First-principles data

formula, symmetry, theory, result
Ta2N, I41/amd, PBE, unit cell volume 158.4 Å³; number of atoms in the cell 12
SnPd₅Mn₂, Pbam, r²SCAN, unit cell volume (16 atoms) 249.3 Å³
CuIr₅Sc₆, Cmmm, r²SCAN, unit cell volume (24 atoms) 398.6 Å³
MoPuPaO₆, P-31c, r2SCAN+U, unit cell volume (18 atoms) 258.5 Å³